DFT results

| formula | symmetry | theory | remark | result |
|---|---|---|---|---|
| Zr8Mo4CN3 | P-3m1 | r2SCAN meta-GGA | - | unit cell volume 257.2 Å³; number of atoms in the cell 16 |
| trigonal MoGeSi | P3_212 | r2SCAN meta-GGA | - | volume of the unit cell 127.4 Å³; number of formula units Z 3 |
| cubic CdPd2Cu | Fm-3m | r²SCAN+rVV10 | - | unit cell volume 238.0 Å³; number of formula units Z 4 |
| tetragonal LaZrBi | P4/nmm | DFT (PBEsol) | - | unit cell volume 170.2 Å³; number of formula units Z 2 |
| Cs3Ac2Cl9 | R3m | DFT (PBE) | - | conventional cell volume (hexagonal axes) 1764 Å³; number of atoms in the cell 42; volume per atom 41.99 Å³ |
| orthorhombic Mn3B | Cmcm | r2SCAN meta-GGA | - | unit cell volume 172.2 Å³; number of formula units Z 4 |
| triclinic C10H15N3S8 | P1 | r²SCAN+D3(BJ) | - | unit-cell volume (Z = 1) 457.2 Å³ |
| Nb5CoRu5Pt | Imm2 | r2SCAN meta-GGA | - | volume of the unit cell 366.3 Å³; number of atoms in the cell 24; volume per atom 15.26 Å³ |
| orthorhombic Cu2SnO3 | Imm2 | PET-MAD-S 1.6 (machine-learned potential) | - | volume of the unit cell (Z = 2) 153.6 Å³ |
| Cu2CdSnS4 | Ama2 | r2SCAN meta-GGA | - | volume of the unit cell (32 atoms) 684.1 Å³ |
| hexagonal GeSe2 | P6_3mc | rVV10 | doubtful: it relaxed to a cell whose proportions differ from the given one's by over 8% | volume of the conventional unit cell (6 atoms) 139.4 Å³ |
| cubic RbBiO3 | Pm-3m | DFT (PBE) | - | volume of the unit cell 83.70 Å³; number of atoms in the cell 5 |
| orthorhombic Ag4Bi2O5 | Pnna | r2SCAN meta-GGA | - | unit-cell volume 727.8 Å³; number of formula units Z 4 |
| monoclinic Mg2WN3 | C2/c | r2SCAN meta-GGA | - | unit cell volume 283.0 Å³; number of formula units Z 4; volume per atom 11.79 Å³ |
| Rb3VCO8 | Cm | PET-MAD-S 1.6 (machine-learned potential) | - | volume of the unit cell (26 atoms) 430.8 Å³ |
| ZrAuAg2 | Pmm2 | PET-MAD-S 1.6 (machine-learned potential) | doubtful: it relaxed to a cell whose proportions differ from the given one's by over 8% | volume of the conventional unit cell 74.22 Å³; number of formula units Z 1; volume per atom 18.55 Å³ |
| ThPo2Br2 | C2/m | PET-MAD-S 1.6 (machine-learned potential) | - | cell volume (20 atoms) 728.6 Å³ |
| orthorhombic Ca4Ga3Sn | Pmm2 | r2SCAN meta-GGA | - | cell volume V 219.3 Å³; number of formula units Z 1 |
| chalcocyanite (CuSO4) | - | DFT-LDA | - | volume of the conventional unit cell 259.0 Å³; number of formula units Z 4; volume per atom 10.79 Å³ |
| trigonal Hg5MgS4Te2 | P3m1 | DFT (PBEsol) | - | unit cell volume 332.7 Å³; number of formula units Z 1 |
| Ca3Ni4Ga4 | I-43m | r2SCAN meta-GGA | - | cell volume V 392.7 Å³; number of formula units Z 2 |
| trigonal Ti2ZrS4Se2 | P3m1 | r²SCAN+D3(BJ) | - | unit cell volume 190.8 Å³; number of formula units Z 1 |
| Mn2Co3Si | Cmmm | r2SCAN meta-GGA | - | cell volume V (Z = 4) 267.6 Å³; volume per atom 11.15 Å³ |
| tetragonal ordered Ge0.9Sn0.1 | I-4 | OFR2 | - | conventional cell volume (20 atoms) 469.3 Å³ |
| monoclinic AgMnF4·4H2O | P2_1/m | r²SCAN+U+rVV10 | - | conventional cell volume (36 atoms) 337.0 Å³; volume per atom 9.360 Å³ |
| rhombohedral Cu2Zn3 | R-3m | r2SCAN meta-GGA | - | cell volume V (hexagonal axes) 190.7 Å³; number of formula units Z 3; volume per atom 12.71 Å³ |
| tetragonal Ta16Cu2Au2Al3Ga | I422 | PET-MAD-S 1.6 (machine-learned potential) | - | cell volume 814.3 Å³; number of formula units Z 2 |
| orthorhombic Ru5Ni3Ir3Co | Imm2 | PET-OMat-S (machine-learned potential) | - | unit cell volume 313.3 Å³; number of atoms in the cell 24 |
| Li4Al2Ti5Nb4O25 | P1 | r2SCAN meta-GGA | - | volume of the unit cell 466.4 Å³; number of atoms in the cell 40 |
| rhombohedral LiNbSe3 | R-3 | r2SCAN meta-GGA | - | unit cell volume (hexagonal axes, Z = 6) 681.2 Å³ |
| triclinic C12H4I4Te2S4 | P-1 | r²SCAN+D3(BJ)-ATM | - | unit cell volume 521.1 Å³; number of atoms in the cell 26; volume per atom 20.04 Å³ |
| rhombohedral Cu2Cd3P10 | R3m | r2SCAN meta-GGA | - | unit cell volume (hexagonal axes, Z = 3) 869.8 Å³ |